Compound; Space group; Case; Functional; Cleavage energy Ecl [J m-2]
MoSeTe; Pnma, no. 62; two-dimensional crystal, thickness of 3 layers; PBE+D3(BJ); 0.63